Simulation summary

Compound, Symmetry, Functional, Result, experiment
Mn2Pd9Ag, "P4/mmm, #123", r2SCAN, hull distance 10 meV per atom; E_coh per atom 4.11 eV per atom; electronic DOS g(E_F) 0.84 per eV per atom; bare electronic specific heat coefficient γ 23.9 mJ/(mol K²); crystal density 10.81 g/cm3, -
ScPd2Si, "Cmcm, #63", r2SCAN, hull distance 12 meV per atom; E_coh per atom 5.17 eV per atom; electronic DOS g(E_F) 0.39 per eV per atom; bare electronic specific heat coefficient γ 3.64 mJ/(mol K²); crystal density 7.47 g/cm3, -
LaCu2Al, R-3m, r2SCAN, hull distance 6 meV per atom; E_coh per atom 4.17 eV per atom; electronic DOS g(E_F) 0.67 per eV per atom; bare electronic specific heat coefficient γ 6.28 mJ/(mol K²); crystal density 6.13 g/cm3, -
Hf4AuGeN2, P-6m2, r2SCAN, hull distance 116 meV per atom; E_coh per atom 6.48 eV per atom; electronic DOS g(E_F) 0.33 per eV per atom; bare electronic specific heat coefficient γ 6.24 mJ/(mol K²); crystal density 13.55 g/cm3; formation enthalpy with spin-orbit coupling -1.199 eV per atom, -
TaW3, "R-3m, #166", r2SCAN, hull distance 21 meV per atom; E_coh per atom 8.04 eV per atom; electronic DOS g(E_F) 0.32 per eV per atom; bare electronic specific heat coefficient γ 2.96 mJ/(mol K²); crystal density 18.65 g/cm3; formation enthalpy with spin-orbit coupling -0.077 eV per atom, -
CaFe2Ga3, "Cmcm, #63", r2SCAN, hull distance 100 meV per atom; E_coh per atom 3.59 eV per atom; electronic DOS g(E_F) 0.51 per eV per atom; bare electronic specific heat coefficient γ 7.26 mJ/(mol K²); crystal density 5.76 g/cm3, -
MoNi9Si2, "P4/mmm, #123", r2SCAN, hull distance 50 meV per atom; E_coh per atom 5.00 eV per atom; electronic DOS g(E_F) 0.70 per eV per atom; bare electronic specific heat coefficient γ 19.9 mJ/(mol K²); crystal density 8.70 g/cm3, -
NbS, Pnma, r2SCAN, hull distance 45 meV per atom; E_coh per atom 5.80 eV per atom; electronic DOS g(E_F) 0.67 per eV per atom; bare electronic specific heat coefficient γ 3.14 mJ/(mol K²); crystal density 6.47 g/cm3, -
La2MgNi2, "P4/mbm, #127", r2SCAN, hull distance 0.0 meV per atom; E_coh per atom 4.02 eV per atom; electronic DOS g(E_F) 0.71 per eV per atom; bare electronic specific heat coefficient γ 8.35 mJ/(mol K²); crystal density 6.15 g/cm3, -
Zr3Si2, "P4/mbm, #127", r2SCAN, hull distance 0.0 meV per atom; E_coh per atom 6.21 eV per atom; electronic DOS g(E_F) 0.76 per eV per atom; bare electronic specific heat coefficient γ 9.00 mJ/(mol K²); crystal density 5.85 g/cm3, density = 5.86 g/cm³ (D5_a tetragonal)
Ba2BiAs2, "Immm, #71", r2SCAN+rVV10, hull distance 27 meV per atom; E_coh per atom 3.69 eV per atom; electronic DOS g(E_F) 0.36 per eV per atom; bare electronic specific heat coefficient γ 4.25 mJ/(mol K²); crystal density 6.69 g/cm3; formation enthalpy with spin-orbit coupling -1.073 eV per atom, -
ordered Cs1.5K0.5O3, "R-3c, #167", r2SCAN, hull distance 36 meV per atom; E_coh per atom 3.00 eV per atom; electronic DOS g(E_F) 1.04 per eV per atom; bare electronic specific heat coefficient γ 12.25 mJ/(mol K²); crystal density 4.06 g/cm3, -
Sr2Ni3CuSn4, "P-4m2, #115", r2SCAN, hull distance 34 meV per atom; E_coh per atom 3.84 eV per atom; electronic DOS g(E_F) 0.49 per eV per atom; bare electronic specific heat coefficient γ 11.6 mJ/(mol K²); crystal density 7.04 g/cm3; formation enthalpy with spin-orbit coupling -0.392 eV per atom, -
Zr2AgGa3, "Cm, #8", r2SCAN, hull distance 71 meV per atom; E_coh per atom 4.30 eV per atom; electronic DOS g(E_F) 0.34 per eV per atom; bare electronic specific heat coefficient γ 4.86 mJ/(mol K²); crystal density 7.73 g/cm3, -
Ca2PtCu3Ga4, "P-4m2, #115", r2SCAN, hull distance 37 meV per atom; E_coh per atom 3.78 eV per atom; electronic DOS g(E_F) 0.42 per eV per atom; bare electronic specific heat coefficient γ 9.8 mJ/(mol K²); crystal density 7.01 g/cm3; formation enthalpy with spin-orbit coupling -0.484 eV per atom, -
Ni5ZnS, P4/mmm, r2SCAN, hull distance 59 meV per atom; E_coh per atom 4.18 eV per atom; electronic DOS g(E_F) 0.26 per eV per atom; bare electronic specific heat coefficient γ 4.20 mJ/(mol K²); crystal density 8.26 g/cm3, -